Task: estimate the r2SCAN result for the (100) surface of Sc4CON2 (space group I4/mmm) (ending in Sc4CON2 over Sc4CON2).
Answer: tensile surface stress averaged over directions 2.9 N/m

Task: estimate the r2SCAN result for ErNiB4(010) surface (space group Pbam) (terminated by 2 B, with Er beneath).
Answer: tensile surface stress averaged over directions 2.3 N/m